{"formula": "IrThGe", "sg": "#194", "xc": "r²SCAN", "average vacancy-set energy [eV]": 1.91}
{"formula": "NiCaGe2", "sg": "#63", "xc": "r²SCAN", "average vacancy-set energy [eV]": 1.39}
{"formula": "Al18Mo2Mg3", "sg": "#227", "xc": "r²SCAN", "average vacancy-set energy [eV]": 0.68}
{"formula": "LaCu3Zn2", "sg": "Cmcm", "xc": "r²SCAN", "average vacancy-set energy [eV]": 1.05}
{"formula": "FeMn2Si", "sg": "#216", "xc": "r²SCAN", "average vacancy-set energy [eV]": 0.98}
{"formula": "Mg23La6Sb", "sg": "#225", "xc": "r²SCAN", "average vacancy-set energy [eV]": 1.37}
{"formula": "GaNi2Sc", "sg": "#194", "xc": "r²SCAN", "average vacancy-set energy [eV]": 1.56}
{"formula": "Fe2Mn4V5", "sg": "#166", "xc": "r²SCAN", "average vacancy-set energy [eV]": 2.56}
{"formula": "alpha-AlCe3", "xc": "r²SCAN", "average vacancy-set energy [eV]": 1.30}
{"formula": "TiNiAl2", "sg": "Cmcm", "xc": "r2SCAN+rVV10", "average vacancy-set energy [eV]": 1.64}
{"formula": "Al3Co2La3", "sg": "#12", "xc": "r²SCAN", "average vacancy-set energy [eV]": 1.39}
{"formula": "Al3CuLa", "sg": "#107", "xc": "r²SCAN", "average vacancy-set energy [eV]": 1.92}